| compound | space group | functional | result |
|---|---|---|---|
| ZnGa2TiN4 | Pmn2_1 | HSE06 hybrid DFT | conventional cell volume 187.2 Å³; number of formula units Z 2; volume per atom 11.70 Å³ |
| LaCoSi | P4/nmm | r2SCAN meta-GGA | unit cell volume 121.4 Å³; number of formula units Z 2 |
| CaScCuTe3 | P2_1/m | r2SCAN+rVV10 | cell volume V 323.0 Å³; number of atoms in the cell 12 |
| Nb(BF4)F4 | Cmcm | r2SCAN meta-GGA | unit-cell volume (Z = 4) 555.2 Å³ |